## Ir3Mn2Ti (Cmmm)
r²SCAN results
Ti 3d partial density of states at the Fermi level per eV per Ti atom: 0.12
Mn 3d partial density of states at the Fermi level per eV per Mn atom: 0.19
Ir 5d partial density of states at the Fermi level per eV per Ir atom: 0.41

## L12 Pt3Er
r²SCAN results
remark: metallic, and in good metals electrons carry most of the heat
ratio of bulk to shear moduli (K/G): 2.39
longitudinal sound velocity v_L: 4.06 km/s
shear wave velocity: 2.10 km/s
average elastic wave velocity v_m: 2.35 km/s
T_Debye: 274 K
κ_min: 0.70 W/(m·K)